First-principles data

## tetragonal ordered InAs0.5P0.5 (I-42d)
r2SCAN results
Frohlich binding (hole): 9 meV
Frohlich binding (electron): 3 meV